Calculated properties

r²SCAN run on Rh5Si3 (rhodium silicide) in No. 55 finished: worst-axis resistivity scaling figure of merit ρ_0 × λ = 29.9 ×10⁻¹⁶ Ω m²
r²SCAN run on Hf4C2BiS in No. 187 finished: worst-axis resistivity scaling figure of merit ρ_0 × λ = 50.6 ×10⁻¹⁶ Ω m²
r²SCAN run on Mn2NiGe2 in Pmc21 finished: worst-axis resistivity scaling figure of merit ρ_0 × λ = 34.6 ×10⁻¹⁶ Ω m²
r²SCAN run on intermetallic La5ScMg2 in No. 139 finished: worst-axis resistivity scaling figure of merit ρ_0 × λ = 24.7 ×10⁻¹⁶ Ω m²
r²SCAN run on UCo2Ge2 (uranium cobalt germanide) in No. 139 finished: worst-axis resistivity scaling figure of merit ρ_0 × λ = 18.4 ×10⁻¹⁶ Ω m², transport spin polarization P_t = -78 %
r²SCAN run on intermetallic TiNbMn2 in No. 123 finished: worst-axis resistivity scaling figure of merit ρ_0 × λ = 10.1 ×10⁻¹⁶ Ω m², transport spin polarization P_t = -29 %
r²SCAN run on LaMgSi in I4/mmm finished: worst-axis resistivity scaling figure of merit ρ_0 × λ = 46.5 ×10⁻¹⁶ Ω m²
r²SCAN run on Zn2GaAl6 in C2/m finished: worst-axis resistivity scaling figure of merit ρ_0 × λ = 8.19 ×10⁻¹⁶ Ω m²
r²SCAN run on Ti9ZnIn2 in P4/mmm finished: worst-axis resistivity scaling figure of merit ρ_0 × λ = 27.3 ×10⁻¹⁶ Ω m², transport spin polarization P_t = 26 %